DFT (r2SCAN) predicts that Al1 Ni2 Sc3 (space group P4/mmm) has a states at the Fermi level per eV per atom of its element (Sc 3d) of 0.55, a states at the Fermi level per eV per atom of its element (Ni 3d) of 0.53 and a states at the Fermi level per eV per atom of its element (Al 3p) of 0.35.

MACE-MPA-0 (machine-learned potential) gives Ba2 S1 Se7 Sr2 Ti2 (space group P1) a volume of 32 Å³ per atom.